{"formula": "TaMo2C3", "sg": "No. 194", "xc": "a learned potential, Reuss's bound at 300 K, on a structure that the potential relaxed and DFT didn't", "Reuss bulk modulus at 300 K from a machine-learning interatomic potential [GPa]": 342.4}
{"formula": "In4AuSb5", "sg": "No. 82", "xc": "PET-MAD-S 1.6 (machine-learned potential)", "C44 [GPa]": 19.03, "ν_VRH": 0.376, "vL (polycrystal) [km/s]": 3.221, "vt (polycrystal) [km/s]": 1.437, "ΘD (elastic) [K]": 149.6}
{"formula": "Pb2Te3", "sg": "No. 15", "case": "n-type conduction", "xc": "r2SCAN+SOC", "remark": "The undoped crystal's own electrons and holes change the coefficient by 10 μV/K or more up to 10¹⁹ per cm³ at 600 K and up to 10²⁰ at 900 K, and the second set's often at heavier doping and lower temperature too. Those values, of which some even have their sign reversed, hang on the gap, and on giving electrons and holes the same relaxation time. r2SCAN usually makes a gap too narrow. HSE06 gives these bands a gap of 0.42 eV", "highest power factor normalised by the relaxation time at 300 K [×10¹⁰ W/(m K² s)]": 10, "highest power factor normalised by the relaxation time at 600 K [×10¹⁰ W/(m K² s)]": 24, "highest power factor normalised by the relaxation time at 900 K [×10¹⁰ W/(m K² s)]": 36}
{"formula": "Pb4Cd2S3Se3", "sg": "No. 12", "case": "+2.25% [010] uniaxial strain, lateral dimensions fixed", "xc": "PET-OMat-S (machine-learned potential)", "remark": "without LO-TO splitting", "top zone-centre optical mode [1/cm]": 195}